When perovskite TiCdO₃ (No. 62) is calculated with r2SCAN with the gap of HSE06, with independent particles, the thin-film extinction coefficient (k) at λ = 248 nm is 1.18 and the 248 nm refractive index (RI) of the film is 3.20.

When KNi₃P₃O₁₁ (No. 14) is calculated with r2SCAN+U with the gap of HSE06, with independent particles, the thin-film extinction coefficient (k) at λ = 248 nm is 0.00 and the 248 nm refractive index (RI) of the film is 1.86.